Simulation summary

Compound	Space group	Case	Functional	Remark	Result	measured
β-PtI2	-	(1 0 0) face, I-terminated, with Pt, I and I beneath	r²SCAN+rVV10	-	surface relaxation Δz of the outer I atoms (relative to the slab center, outward positive) 0.00 angstrom	-
Ba2Ir3O8	C2/m, monoclinic	-	DFT (r2SCAN)	-	computed bandgap 0.27 eV	-
A15 Nb3Te(111) on top of fcc Cu(111)	-	-	r²SCAN+rVV10	-	interface separation energy 3.23 J m-2; minimum atom–atom distance between film and substrate 2.46 angstrom; ΔΦ (Nb3Te relative to Cu) -1.31 eV	-
AlB2-type LuB2	P6/mmm, hexagonal	-	DFT (r2SCAN)	-	bare Drude plasma energy 5.84 eV; minimum unscreened ħω_p over polarizations 5.68 eV; lowest plasmon energy 19.54 eV; interband absorption onset energy 1.27 eV; absorptance averaged over the solar spectrum in the opaque limit 49 %; visible transmittance T_vis at a film thickness of 10 nm 46 %	-
P42/mnm IrO2(110) on I4/m Ti4O5(001)	-	-	r²SCAN+rVV10	-	interface separation energy 4.49 J m-2; minimum atom–atom distance between film and substrate 1.86 angstrom; ΔΦ (IrO2 relative to Ti4O5) 4.09 eV	-
SrNbRuAs2	I-4m2	-	DFT (r2SCAN)	-	Sr 4d partial density of states at the Fermi level per eV per Sr atom 0.10; Nb 4d partial density of states at the Fermi level per eV per Nb atom 0.72; Ru 4d partial density of states at the Fermi level per eV per Ru atom 1.01; As 4s partial density of states at the Fermi level per eV per As atom 0.015; As 4p partial density of states at the Fermi level per eV per As atom 0.14	-
NbVB4	P6/mmm, hexagonal	-	DFT (r2SCAN)	-	density of electronic states at εF 0.37 per eV per atom	-
TlNbOBr4	C2, monoclinic	free holes	r²SCAN + SOC	-	S at carrier concentration 1e+18 cm⁻³ and T = 900 K 639 μV/K; S at carrier concentration 1e+19 cm⁻³ and T = 900 K 451 μV/K; S at carrier concentration 1e+20 cm⁻³ and T = 900 K 261 μV/K; S at carrier concentration 1e+21 cm⁻³ and T = 900 K 110 μV/K	-
AuAsO3	C2/m, monoclinic	-	r²SCAN + SOC	The undoped crystal's own electrons and holes change the coefficient by 10 μV/K or more up to 10²⁰ per cm³ at 300 K, up to 10²⁰ at 600 K and up to 10²¹ at 900 K, and the second set's often at heavier doping and lower temperature too. Those values, of which some even have their sign reversed, hang on the overlap, and on giving electrons and holes the same relaxation time. r2SCAN can close a real gap. HSE06 gives these bands a gap of 0.30 eV	S (undoped, highest-σ direction, 300 K) -6 μV/K; S (undoped, highest-σ direction, 600 K) -16 μV/K; S (undoped, highest-σ direction, 900 K) -37 μV/K; intrinsic Seebeck coefficient along the second most conductive axis at room temperature 20 μV/K; intrinsic Seebeck coefficient along the second most conductive axis at 600 K 11 μV/K; intrinsic Seebeck coefficient along the second most conductive axis at 900 K 6 μV/K	-
Rh2IrSn4	C2/m, monoclinic	-	DFT (r2SCAN)	-	elastic tensor component C46 4.6 GPa	-
PdZn5	P-62m, hexagonal	-	DFT (r2SCAN)	-	E_form -0.25 eV atom⁻¹	-
RbNa(BF4)2	R-3m, rhombohedral	-	DFT (r2SCAN)	-	energy above the convex hull 0.0 meV per atom; cohesive energy Ec 4.99 eV atom⁻¹; ρ_calc 3.05 g/cm³	-
MnIrCuGa	F-43m, cubic	-	DFT (r2SCAN)	-	net magnetization 0.00 Bohr magnetons per atom	-
Mo2Ru4CuAl	R-3m, rhombohedral	(11-20) face, 4.3 Å thin film	DFT (PBEsol)	-	electron work function 4.93 eV	-
Rh3PtB	C2/m, monoclinic	-	DFT (r2SCAN)	-	main component Vzz of the EFG tensor at B -0.05 ×10²¹ V/m²; unsigned quadrupole coupling constant (QCC) of B 0.048 MHz; position of the highest-frequency peak in the boron NQR spectrum 0.024 MHz	-
Ba8Ag2In3	Cmmm, orthorhombic	-	DFT (r2SCAN)	-	mean Bader basin volume V_Bader of Ba 38.0 Å3; mean Bader basin volume V_Bader of Ag 56.1 Å3; mean Bader basin volume V_Bader of In 55.4 Å3	-
CuAlTe2	I-42d, tetragonal	temperature: 300	r²SCAN+rVV10	-	lattice thermal conductivity κL in the c direction at room temperature from the phonon BTE with the r2SCAN functional 10.77 W/(m·K)	thermal conductivity 0.032 W/(cm K) (chalcopyrite)
Sr4RhTaO8	Cmmm, orthorhombic	rhodium antisite on the tantalum site (RhTa), optimal growth conditions for forming the defect	r²SCAN with HSE06 band edges	-	formation energy in the -2 charge state with the Fermi level at the valence band maximum 2.71 eV; formation energy in the -3 charge state with the Fermi level at the valence band maximum 5.80 eV; formation energy in the -4 charge state with the Fermi level at the valence band maximum 9.53 eV	-
AgCu2NbSe4	P-42m	-	r²SCAN+rVV10	-	energy above the convex hull 0.0 meV per atom; cohesive energy Ec 4.17 eV atom⁻¹; ρ_calc 5.55 g/cm³	-
C14H9CuN6S	P-1, triclinic	-	r²SCAN+rVV10	-	hole band mass in a direction inclined at 4° to [100] 1.7 mₑ; hole effective mass at 7° from the normal to the ac plane 12 mₑ	-
NiPd4Se8	R-3m	-	DFT (r2SCAN)	-	main component Vzz of the EFG tensor at Ni -1.25 ×10²¹ V/m²; asymmetry parameter of the electric field gradient at Ni 0.00; unsigned quadrupole coupling constant (QCC) of Ni 4.89 MHz; position of the highest-frequency peak in the nickel NQR spectrum 2.45 MHz	-
ZnInF3	Cmcm, orthorhombic	-	r²SCAN+rVV10	-	main component Vzz of the EFG tensor at Zn 1.99 ×10²¹ V/m²; asymmetry parameter of the electric field gradient at Zn 0.15; unsigned quadrupole coupling constant (QCC) of Zn 5.88 MHz; position of the highest-frequency peak in the zinc NQR spectrum 1.75 MHz; main component Vzz of the EFG tensor at In -12.8 ×10²¹ V/m²; asymmetry parameter of the electric field gradient at In 0.07	-
C12H20MgN2	P-1, triclinic	-	r²SCAN+rVV10	-	energy above the convex hull 148 meV per atom; cohesive energy Ec 4.43 eV atom⁻¹; ρ_calc 1.18 g/cm³	-
La2Cu2Al	Immm, orthorhombic	-	DFT (r2SCAN)	-	average volume per atom 22.5 Å^3/atom	-
IrPS	P213	-	hybrid DFT (HSE06)	-	a 5.638 angstrom; ρ_calc 9.460 g/cm³; average distance from each atom to its closest neighbor 2.220 angstrom; mean nearest-neighbour (NN) distance of iridium for a coordination number of 6 2.366 angstrom	IrPS (pyrite type): density 9.4 g/cm³ (298 K, X-ray density)
Hg2TcF6	P-1, triclinic	-	DFT (r2SCAN)	-	E_form -1.99 eV atom⁻¹	-
wadsleyite (Mg2SiO4)	Imma, orthorhombic	(0 1 0) face, terminated by a half layer of Mg, with O beneath, from the bulk band edges	hybrid DFT (HSE06)	-	E_vac − E_VBM 6.69 eV	-
Y4IrSe2S	Imma	-	DFT (r2SCAN)	-	imaginary dielectric function ε2 (interband only) at 0.5 eV 43; imaginary dielectric function ε2 (interband only) at 0.75 eV 22; imaginary dielectric function ε2 (interband only) at 1 eV 7.4; imaginary dielectric function ε2 (interband only) at 1.25 eV 4.9; imaginary dielectric function ε2 (interband only) at 1.5 eV 4.1; imaginary dielectric function ε2 (interband only) at 2 eV 2.5	-
Ba7Ru4O15Br2	R-3m, rhombohedral	99Ru Mössbauer spectrum	DFT (r2SCAN)	-	site-averaged isomer shift δIS (rel. to Ru metal) -0.13 mm/s	-
Li4Hg	I4/m, tetragonal	-	DFT (r2SCAN)	-	main component Vzz of the EFG tensor at Li 0.06 ×10²¹ V/m²; unsigned quadrupole coupling constant (QCC) of Li 0.058 MHz; position of the highest-frequency peak in the lithium NQR spectrum 0.030 MHz	-
Hg3S2Se	P-4m2, tetragonal	-	Stillinger-Weber (force field)	-	elastic constant C44 26.75 GPa; Poisson's ratio (Voigt–Reuss–Hill average) 0.341; speed of sound (longitudinal, polycrystalline) 3.406 km/s; transverse wave speed cT in a polycrystalline solid 1.673 km/s; θD from the mean sound velocity 188.6 K	-
chalcopyrite ZnSnP2	I-42d, tetragonal	free holes	r²SCAN + SOC	-	S at carrier concentration 1e+18 cm⁻³ and T = 300 K 513 μV/K; S at carrier concentration 1e+19 cm⁻³ and T = 300 K 320 μV/K; S at carrier concentration 1e+20 cm⁻³ and T = 300 K 152 μV/K; S at carrier concentration 1e+21 cm⁻³ and T = 300 K 42 μV/K	-